{"formula": "Na₃Rh₃GeO₈", "sg": "R-3m", "xc": "r2SCAN", "energy above hull [meV/atom]": 1, "cohesive energy [eV/atom]": 4.54, "density [g/cm³]": 5.66}
{"formula": "KYBeF₆", "sg": "P2₁/m", "xc": "r2SCAN", "energy above hull [meV/atom]": 0.0, "cohesive energy [eV/atom]": 5.45, "density [g/cm³]": 3.54}
{"formula": "AlTaO₄", "sg": "I4₁/a", "xc": "r2SCAN", "energy above hull [meV/atom]": 58, "cohesive energy [eV/atom]": 6.97, "density [g/cm³]": 7.86, "formation energy with spin-orbit coupling [eV/atom]": -3.147, "measured": "AlTaO4 (alumotantite, Pbcn): density 7.47 g/cm³"}
{"formula": "scheelite-type BaMoO₄", "xc": "r2SCAN", "energy above hull [meV/atom]": 0.0, "cohesive energy [eV/atom]": 5.93, "density [g/cm³]": 4.91, "measured": "density 4.975 g/cm³ (298 K)"}
{"formula": "KLiPuO₃", "sg": "P2₁/m", "xc": "r2SCAN", "energy above hull [meV/atom]": 44, "cohesive energy [eV/atom]": 4.99, "density [g/cm³]": 5.87, "formation energy with spin-orbit coupling [eV/atom]": -2.647}
{"formula": "Sb(SeO₃)F", "sg": "P2₁/m", "xc": "r²SCAN+rVV10", "energy above hull [meV/atom]": 45, "cohesive energy [eV/atom]": 3.84, "density [g/cm³]": 4.56, "formation energy with spin-orbit coupling [eV/atom]": -1.343}
{"formula": "V₂Si₂O₇", "sg": "P-1", "xc": "r²SCAN+U", "energy above hull [meV/atom]": 44, "density [g/cm³]": 3.77}
{"formula": "Rb₂PbCl₄F₂", "sg": "C2/m", "xc": "r²SCAN+rVV10", "energy above hull [meV/atom]": 28, "cohesive energy [eV/atom]": 3.26, "density [g/cm³]": 4.10, "formation energy with spin-orbit coupling [eV/atom]": -1.927}
{"formula": "Nb₂Ir₂GaSb", "sg": "I-42d", "xc": "r2SCAN", "energy above hull [meV/atom]": 0.0, "cohesive energy [eV/atom]": 6.10, "density [g/cm³]": 11.12, "formation energy with spin-orbit coupling [eV/atom]": -0.678}
{"formula": "Rb4Ce3PuS8", "sg": "R-3m", "xc": "r²SCAN+rVV10", "energy above hull [meV/atom]": 0.0, "cohesive energy [eV/atom]": 4.88, "density [g/cm³]": 4.47, "formation energy with spin-orbit coupling [eV/atom]": -2.073}
{"formula": "RaPbI₄", "sg": "C2/m", "xc": "r²SCAN+rVV10", "energy above hull [meV/atom]": 84, "cohesive energy [eV/atom]": 3.08, "density [g/cm³]": 5.38, "formation energy with spin-orbit coupling [eV/atom]": -1.261}
{"formula": "Nd₂W₂O₇(TeO₃)₂", "sg": "P-1", "xc": "r2SCAN", "remark": "4f levels left out", "energy above hull [meV/atom]": 0.0, "density [g/cm³]": 7.00, "formation energy with spin-orbit coupling [eV/atom]": -2.387}